formula	space group	functional	result
Pd3Pt2Sb	Cmmm	r²SCAN	field gradient Vzz (Sb) 4.57 ×10²¹ V/m²; field gradient's asymmetry (Sb) 0.50; quadrupole coupling size (Sb) 60.0 MHz; highest NQR line (Sb) 17.2 MHz
Y4Rh2Ga	R-3m	r²SCAN	field gradient Vzz (Rh) -0.43 ×10²¹ V/m²; field gradient's asymmetry (Rh) 0.00; field gradient Vzz (Ga) -0.41 ×10²¹ V/m²; field gradient's asymmetry (Ga) 0.00; quadrupole coupling size (Ga) 1.68 MHz; highest NQR line (Ga) 0.841 MHz
Co2GaGe2	P-3m1	r²SCAN	field gradient Vzz (Co) 0.02 ×10²¹ V/m²; field gradient Vzz (Ga) 12.0 ×10²¹ V/m²; field gradient's asymmetry (Ga) 0.00; quadrupole coupling size (Ga) 49.6 MHz; highest NQR line (Ga) 24.8 MHz; field gradient Vzz (Ge) -12.9 ×10²¹ V/m²
W2RhPt6	C2/m	r²SCAN	field gradient Vzz (W) 7.22 ×10²¹ V/m²; field gradient Vzz (Rh) 3.63 ×10²¹ V/m²; field gradient's asymmetry (Rh) 0.51